intermetallic HfMnAl [Imma, No. 74] | r2SCAN meta-GGA | fractional change in magnetic moment per fractional change in volume: 1.16 | B: 108 GPa
MnS₆Br₂ [C2/m, No. 12] | HSE06 hybrid DFT | calculated minimum direct band gap: 3.00 eV
FeRu2O6 [P42/mnm] | r2SCAN+U | Bader partial charge averaged over Fe sites: 1.95 e | Bader partial charge averaged over Ru sites: 2.05 e | Bader partial charge averaged over O sites: -1.01 e
intermetallic Hf₆PtBi [Pm3̄, No. 200] | r2SCAN meta-GGA | reflectivity (450 nm): 49 % | reflectivity (550 nm): 62 % | reflectivity (633 nm): 68 % | reflectivity (650 nm): 68 %
Al₃Sr₃Ge₂SbO₁₄ [P321, No. 150], F_O defect, site 2d at 1/3 2/3 0.82, in the growth that favours it most | r2SCAN with HSE06 band edges | formation energy E_f of the defect with charge +1 for a Fermi level at the top of the valence band: -2.12 eV | formation energy E_f of the defect with charge 0 for a Fermi level at the top of the valence band: 2.27 eV | formation energy E_f of the defect with charge -1 for a Fermi level at the top of the valence band: 5.76 eV
HoZn2 [Imma] | r2SCAN meta-GGA | unscreened free-carrier plasma energy ħω_p: 4.29 eV | minimum unscreened ħω_p over polarizations: 3.88 eV | lowest bulk plasmon energy: 13.45 eV | −Re(ε)/Im(ε) at a wavelength of 633 nm: 0.54 | fraction of incident sunlight absorbed by an opaque specimen: 38 % | luminous transmittance of a 10 nm thick film: 38 %
intermetallic Ba₂CuZn [R3m, No. 160], at 4.5 GPa | DFT (PBEsol) | lowest zone-centre optic mode frequency (negative when imaginary): 75.70 cm-1
Cd₂As₃I [C2/c, No. 15] | r2SCAN+rVV10 | maximum phonon frequency: 270 cm-1 | ⟨ωph⟩: 131 cm-1 | equivalent Debye temperature for the first phonon frequency moment: 251 K | max. phononic bandgap width: 21 cm-1 | zero-point vibrational energy: 24.3 meV/atom | specific heat at constant volume at 298 K: 0.248 J g⁻¹ K⁻¹
potassium hexafluoropalladate(IV) [P3̄m1, No. 164] | r2SCAN meta-GGA | lowest zone-centre optic mode frequency (negative when imaginary): 72.95 cm-1 | mean clamped-ion dielectric constant: 2.451 | directionally averaged long-wavelength refractive index: 1.565 | linear birefringence (e-ray index minus o-ray index): -0.050
YPt2B2C [I4/mmm], -1% uniaxial strain along [001] | r2SCAN+SOC | DOS near EF (about ±0.2 eV): 0.329 states/eV per atom | strain-induced change in total energy: 1.245 meV/atom | uniaxial stress (+ tensile, − compressive): -3.159 GPa
La10Sb3Te3 [P-62m] | r2SCAN+rVV10 | unscreened free-carrier plasma energy ħω_p: 2.71 eV | minimum unscreened ħω_p over polarizations: 2.14 eV | lowest bulk plasmon energy: 11.61 eV | −Re(ε)/Im(ε) at a wavelength of 633 nm: 0.18 | fraction of incident sunlight absorbed by an opaque specimen: 51 % | luminous transmittance of a 10 nm thick film: 53 %
LaY2Pd4Ga2 [C2/m] | r2SCAN meta-GGA | second-order elastic constant C46: 6.0 GPa